{"formula": "BaTl₂", "sg": "P6₃/mmc, No. 194", "xc": "DFT (PBEsol)", "volume of the unit cell [Å³]": 197.8, "number of formula units Z": 2}
{"formula": "Pb2(BO3)Br", "sg": "P321", "xc": "r2SCAN+rVV10", "volume of the unit cell (7 atoms) [Å³]": 142.2}